Simulation summary

Within r2SCAN+U shifted to the HSE06 gap, orthorhombic Li$_{3}$FeF$_{6}$ (lithium hexafluoroferrate) (Pna2$_{1}$, orthorhombic) is found to have a long-wavelength index of refraction of 1.47, an electronic part of the relative permittivity (ε$_{el}$) of 2.15, a refractive index at a wavelength of 589 nm of 1.48, a long-wavelength birefringence of 0.023, a birefringence at 589 nm of 0.025 and an Abbe number (ν$_{d}$) of 56.
monoclinic RbLiUBr$_{5}$ (C2/c, monoclinic) was studied in r2SCAN+U shifted to the HSE06 gap, where its long-wavelength index of refraction equals 1.73, its electronic part of the relative permittivity (ε$_{el}$) equals 2.99, its refractive index at a wavelength of 589 nm equals 1.78, its long-wavelength birefringence equals 0.010, its birefringence at 589 nm equals 0.003 and its Abbe number (ν$_{d}$) equals 16.
Within r2SCAN+U shifted to the HSE06 gap, orthorhombic BaV$_{2}$O$_{5}$ (Pmmn, orthorhombic) is found to have a long-wavelength index of refraction of 1.98, an electronic part of the relative permittivity (ε$_{el}$) of 3.92, a refractive index at a wavelength of 589 nm of 2.04, a long-wavelength birefringence of 0.130, a birefringence at 589 nm of 0.118 and an Abbe number (ν$_{d}$) of 23.
monoclinic ScGaAl$_{2}$O$_{6}$ (C2/c, monoclinic) was studied in r2SCAN shifted to the HSE06 gap, where its long-wavelength index of refraction equals 1.80, its electronic part of the relative permittivity (ε$_{el}$) equals 3.25, its refractive index at a wavelength of 589 nm equals 1.83, its long-wavelength birefringence equals 0.046, its birefringence at 589 nm equals 0.048 and its Abbe number (ν$_{d}$) equals 52.
orthorhombic Na$_{2}$CaMgBi$_{2}$ (Pmc2$_{1}$, orthorhombic) was studied in r2SCAN+rVV10 shifted to the HSE06 gap, where its long-wavelength index of refraction equals 3.35, its electronic part of the relative permittivity (ε$_{el}$) equals 11.2, its refractive index at a wavelength of 589 nm equals 4.23, its long-wavelength birefringence equals 0.108, its birefringence at 589 nm equals 0.203 and its photon energy at which the direct absorption coefficient reaches 1 μm⁻¹ equals 0.87 eV.
Within r2SCAN shifted to the HSE06 gap with spin–orbit coupling, monoclinic Ba$_{2}$LaPaAs$_{4}$ (P2/m, monoclinic) is found to have a long-wavelength index of refraction of 3.54, an electronic part of the relative permittivity (ε$_{el}$) of 12.5, a refractive index at a wavelength of 589 nm of 3.28, a long-wavelength birefringence of 0.223, a birefringence at 589 nm of 0.133 and a photon energy at which the direct absorption coefficient reaches 1 μm⁻¹ of 0.74 eV.
Within r2SCAN shifted to the HSE06 gap, RaB2C2 (I4/mcm) is found to have a long-wavelength index of refraction of 3.38, an electronic part of the relative permittivity (ε$_{el}$) of 11.5, a refractive index at a wavelength of 589 nm of 1.90, a long-wavelength birefringence of 1.021, a birefringence at 589 nm of 0.824 and a photon energy at which the direct absorption coefficient reaches 1 μm⁻¹ of 1.11 eV.
Within r2SCAN+rVV10 shifted to the HSE06 gap, monoclinic C$_{10}$H$_{10}$Cl$_{4}$OTi$_{2}$ (P2$_{1}$/c, monoclinic) is found to have a long-wavelength index of refraction of 1.86, an electronic part of the relative permittivity (ε$_{el}$) of 3.45, a refractive index at a wavelength of 589 nm of 1.93, a long-wavelength birefringence of 0.021, a birefringence at 589 nm of 0.029 and an Abbe number (ν$_{d}$) of 16.
Sr3AlAs3 (Cmce) was studied in r2SCAN+rVV10 shifted to the HSE06 gap, where its long-wavelength index of refraction equals 2.80, its electronic part of the relative permittivity (ε$_{el}$) equals 7.84, its refractive index at a wavelength of 589 nm equals 3.35, its long-wavelength birefringence equals 0.086, its birefringence at 589 nm equals 0.316 and its photon energy at which the direct absorption coefficient reaches 1 μm⁻¹ equals 1.89 eV.
monoclinic Rb$_{2}$BeBr$_{4}$ (P2$_{1}$/m, monoclinic) was studied in r2SCAN+rVV10 shifted to the HSE06 gap, where its long-wavelength index of refraction equals 1.71, its electronic part of the relative permittivity (ε$_{el}$) equals 2.92, its refractive index at a wavelength of 589 nm equals 1.73, its long-wavelength birefringence equals 0.005, its birefringence at 589 nm equals 0.006 and its Abbe number (ν$_{d}$) equals 41.
tetragonal YbHAt (P4/nmm, tetragonal) was studied in r2SCAN+rVV10 shifted to the HSE06 gap, where its long-wavelength index of refraction equals 2.33, its electronic part of the relative permittivity (ε$_{el}$) equals 5.43, its refractive index at a wavelength of 589 nm equals 2.51, its long-wavelength birefringence equals 0.052, its birefringence at 589 nm equals 0.080 and its photon energy at which the direct absorption coefficient reaches 1 μm⁻¹ equals 2.41 eV.
trigonal Ac$_{2}$H$_{2}$TeS (P$\bar{3}$m1, trigonal) was studied in r2SCAN shifted to the HSE06 gap, where its long-wavelength index of refraction equals 2.56, its electronic part of the relative permittivity (ε$_{el}$) equals 6.54, its refractive index at a wavelength of 589 nm equals 2.72, its long-wavelength birefringence equals 0.022, its birefringence at 589 nm equals 0.027 and its Abbe number (ν$_{d}$) equals 12.